Calculated properties

At the r2SCAN level, Sr2PdMoO6 (C2/m) shows an energy above hull of 103 meV/atom, a cohesive energy of 5.35 eV/atom and a density of 5.79 g/cm³.

At the r2SCAN level, NiZr6Se2 (P-62m) shows an interband ε2 (3 eV) of 15 and an interband ε2 (5 eV) of 8.5.

At the r²SCAN+rVV10 level, CsPbInBr4 (I4mm) shows an electrons per atom (filled shells, Cs 5p) of 6.0, a band centre from the valence band top (filled shells, Cs 5p) of -7.84 eV, an electrons per atom (filled shells, Pb 6s) of 1.9, a band centre from the valence band top (filled shells, Pb 6s) of -6.86 eV, an electrons per atom (filled shells, Pb 6p) of 1.5 and an electrons per atom (filled shells, In 5s) of 2.0.

At the r2SCAN level, InTi2ZrC (P4/mmm) shows a field gradient Vzz (C) of 0.38 ×10²¹ V/m² and a field gradient's asymmetry (C) of 0.00.

According to r²SCAN+rVV10, the (001) surface of Hf2RhIrBi2 (P-4m2) (remark: may be polar) has a surface energy of 2.00 J/m2.

At the r2SCAN level, face-centered cubic thorium shows a root mean square Fermi speed of 0.73 ×10⁶ m/s, a coupling weighted logarithmic mean phonon energy of 8.5 meV, a coupling weighted root mean square phonon energy of 9.4 meV, a lambda times mean square phonon energy of 54 meV², a phonon energy below which half of lambda lies of 8.5 meV and a highest phonon energy of 14 meV.

At the r2SCAN level, AuCu2Sr8 (C2/m) shows a resistivity times mean free path along worst axis of 39.5 ×10⁻¹⁶ Ω m².

At the r²SCAN+rVV10 level, C20H13ClO2S (P-1) shows a volume of 10.2 Å³/atom.

At the TASK level, the (110) surface of ZrAu2Ga (Fm-3m) (7.0 Å film) shows a work function of 3.99 eV.

At the r2SCAN level, Tl3La3S3Te2Se (Cm) shows a hole mass (harmonic mean over directions) of 0.454 m_e, a highest zone-centre vibration of the computed cell of 221.7 cm⁻¹ and an energy of mixing from LaTlSSe and LaTlSTe in the R3m structure of 1.664 meV/atom.

At the rVV10 level, Nb4Te3SeS4 (Pm) shows a volume of 22.9 Å³/atom.

According to r2SCAN, AlCr2 (P-3m1) has a wavelength (dip in reflectance) of 420 nm and a reflectance (dip in reflectance) of 48 %.